First-principles data

r²SCAN run on Ag1 Ba2 Sr1 (R3m) finished: unit cell volume (hexagonal axes) = 635.0 Å³, number of formula units Z = 3
MACE-MPA-0 (machine-learned potential) run on MnRhPtAl (F-43m) finished: unit cell volume = 229.4 Å³, number of formula units Z = 4
PBEsol run on CaZnGa2Al (F222) finished: unit cell volume = 375.0 Å³, number of formula units Z = 4
r2SCAN+D3(BJ) run on C16H4F6P2S2 (P-1) finished: unit cell volume (30 atoms) = 368.8 Å³, volume per atom = 12.29 Å³
PET-MAD-S 1.6 (machine-learned potential) run on Mg2AuSn (F-43m) finished: unit cell volume = 329.3 Å³, number of formula units Z = 4, volume per atom = 20.58 Å³
r²SCAN run on Sc1 Ti1 Zr1 (P-3m1) finished: unit cell volume (Z = 2) = 130.6 Å³
r²SCAN run on Au4 In1 Sn2 (Pbam) finished: unit cell volume (Z = 2) = 317.5 Å³
PET-OMAD-S (machine-learned potential) run on zircon-type LuVO4 finished: unit cell volume = 309.2 Å³, number of formula units Z = 4, volume per atom = 12.88 Å³